First-principles data

Task: estimate the HSE06@PBE result for In6GaAlN8 [P3m1] (-1.2% biaxial strain in the (0001) plane).
Answer: calculated smallest direct gap 1.295 eV

Task: estimate the r²SCAN with HSE06 band edges result for the Sb_Sn defect in alpha-PbO2-type stannic oxide (in the growth that favours it most) (remark: further charges may be stable).
Answer: formation energy in the +1 charge state with the Fermi level at the valence band maximum -3.21 eV

Q: What does r2SCAN give for Mn2Pt5Ge [Pbam]?
A: The electric field gradient V_zz at Mn is 1.59 ×10²¹ V/m², the EFG asymmetry (Mn) is 0.73, the absolute value of the nuclear quadrupole coupling constant of manganese is 12.6 MHz, the highest-frequency Mn NQR line is 3.50 MHz, the electric field gradient V_zz at Ge is 6.84 ×10²¹ V/m² and the EFG asymmetry (Ge) is 0.13.

Q: What does HSE06 give for CsAgNpS3 [Cmcm]?
A: The calculated lowest direct bandgap is 2.04 eV.